Simulation summary

crystal  space group  case  method  result
Y5NiS4  C2/m  -  r2SCAN meta-GGA  electrical resistivity of a square nanowire 8 nm wide at 300 K (r2SCAN, with any SOC correction) 98.1 μΩ·cm; r2SCAN Drude scattering time τ of electrons at 300 K, including any SOC correction 8.8 fs; phonon-limited resistivity at 77 K from the Ziman formula (r2SCAN, including any spin-orbit correction) 14.55 μΩ·cm; plasma energy ħω_p (r2SCAN) 2.55 eV; phonon-limited TCR at 300 K (r2SCAN, including any SOC correction) 0.359 % per K; r2SCAN electrical resistivity anisotropy ratio (max/min, including any SOC correction) 2.72
Na2YO2  P-3m1  spin-orbit: if heavy  r2SCAN meta-GGA  electrical resistivity of a square nanowire 8 nm wide at 300 K (r2SCAN, with any SOC correction) 23.3 μΩ·cm